Simulation summary

crystal, space group, case, theory, remark, result
alpha-quartz silicon(IV) oxide, -, complex formed by interstitial Li and a substitutional Zr impurity at the Si site (Li(i)–Zr(Si)), PBE0, -, pair binding energy (isolated defects minus complex) for Zr(Si)^0 + Li(i)^+ → (Zr(Si)-Li(i))^+ 0.13 eV
baddeleyite-type hafnium(IV) oxide, -, complex formed by a substitutional W impurity at the Hf site and a substitutional C impurity at the O site (WHf–CO), PBE0, C_O–W_Hf can rearrange into a lower defect, pair binding energy (isolated defects minus complex) for C(O)^+ + W(Hf)^+ → (C(O)-W(Hf))^2+ 1.76 eV; pair binding energy (isolated defects minus complex) for C(O)^- + W(Hf)^+ → (C(O)-W(Hf))^0 3.24 eV; pair binding energy (isolated defects minus complex) for C(O)^2- + W(Hf)^+ → (C(O)-W(Hf))^- 2.01 eV; pair binding energy (isolated defects minus complex) for C(O)^2- + W(Hf)^0 → (C(O)-W(Hf))^2- 0.47 eV; pair binding energy (isolated defects minus complex) for C(O)^2- + W(Hf)^- → (C(O)-W(Hf))^3- -0.19 eV
elemental silicon-I, -, complex formed by interstitial Li and a Pt substitutional (Li(i)–Pt(Si)), r²SCAN, -, pair binding energy (isolated defects minus complex) for Pt(Si)^0 + Li(i)^+ → (Pt(Si)-Li(i))^+ 0.39 eV; pair binding energy (isolated defects minus complex) for Pt(Si)^- + Li(i)^+ → (Pt(Si)-Li(i))^0 0.70 eV
wurtzite GaN, P63mc, Mg on Ga's site next to Sc on Ga's site, HSE, -, pair binding energy (isolated defects minus complex) for Mg(Ga)^0 + Sc(Ga)^0 → (Mg(Ga)-Sc(Ga))^0 0.02 eV; pair binding energy (isolated defects minus complex) for Mg(Ga)^- + Sc(Ga)^0 → (Mg(Ga)-Sc(Ga))^- 0.01 eV
zinc-blende gallium monoarsenide, -, complex formed by a substitutional Si impurity at the Ga site and a substitutional Si impurity at the As site (SiGa–SiAs), HSE, -, pair binding energy (isolated defects minus complex) for Si(As)^- + Si(Ga)^+ → (Si(As)-Si(Ga))^0 0.61 eV
corundum (aluminum(III) oxide), -, complex formed by interstitial H and a substitutional Cl impurity at the O site (H(i)–Cl(O)), r²SCAN, -, pair binding energy (isolated defects minus complex) for Cl(O)^+ + H(i)^+ → (Cl(O)-H(i))^2+ 0.23 eV; pair binding energy (isolated defects minus complex) for Cl(O)^+ + H(i)^- → (Cl(O)-H(i))^0 0.85 eV
2H-moly disulfide, -, complex formed by a substitutional Se impurity at the S site and a substitutional Cl impurity at the S site (SeS–ClS), r²SCAN, -, pair binding energy (isolated defects minus complex) for Cl(S)^+ + Se(S)^0 → (Cl(S)-Se(S))^+ 0.00 eV
4H-carborundum, P6_3mc, complex formed by a substitutional P impurity at the C site and a substitutional As impurity at the Si site (PC–AsSi), HSE, As_Si–P_C(0) can rearrange into a lower defect, "pair binding energy (isolated defects minus complex) for n-type limit, EF = Ec 0.72 eV; pair binding energy (isolated defects minus complex) for neutral pair from neutral constituents 0.72 eV"
alpha-quartz GeO2, P3121, vacancy of Ge next to interstitial H, HSE, v_Ge–H_i(+1) can rearrange into a lower defect; v_Ge–H_i can rearrange into a lower defect; v_Ge can rearrange into a lower defect, pair binding energy (isolated defects minus complex) for Va(Ge)^0 + H(i)^+ → (Va(Ge)-H(i))^+ 1.52 eV
monoclinic ZrO2, P21/c, Cl on O's site next to Sc on Zr's site, HSE, the host may rearrange around Cl_O–Sc_Zr(+4); the host may rearrange around Cl_O(+3); the host may rearrange around Sc_Zr(+1), pair binding energy (isolated defects minus complex) for Fermi level at the host's own trapped hole's level 1.02 eV
zinc-blende aluminium arsenide, F-43m, complex formed by interstitial H and a substitutional C impurity at the As site (H(i)–C(As)), HSE, -, pair binding energy (isolated defects minus complex) for C(As)^- + H(i)^+ → (C(As)-H(i))^0 1.22 eV; pair binding energy (isolated defects minus complex) for C(As)^- + H(i)^- → (C(As)-H(i))^2- -0.02 eV
β-Si3N4, P63/m, O on N's site next to interstitial H, HSE, -, pair binding energy (isolated defects minus complex) for O(N)^+ + H(i)^+ → (O(N)-H(i))^2+ -0.86 eV
hafnium zirconate, Pc, "complex formed by a substitutional Ti impurity at the Hf site and a substitutional Mg impurity at the Hf site (TiHf–MgHf), modeled as an ordered alloy", r²SCAN, -, pair binding energy (isolated defects minus complex) for Mg(Hf)^2- + Ti(Hf)^0 → (Mg(Hf)-Ti(Hf))^2- 0.17 eV; pair binding energy (isolated defects minus complex) for Mg(Hf)^2- + Ti(Hf)^- → (Mg(Hf)-Ti(Hf))^3- -0.23 eV; pair binding energy (isolated defects minus complex) for Mg(Hf)^2- + Ti(Hf)^2- → (Mg(Hf)-Ti(Hf))^4- -0.50 eV